Al₄GaNAs₄ in I4̄, No. 82; r2SCAN; lowest optical phonon at the zone centre (negative if imaginary) 118.3 cm⁻¹
Ba2CdO3 in P-3m1; SevenNet-0 (machine-learned potential); lowest optical phonon at the zone centre (negative if imaginary) 49.35 cm⁻¹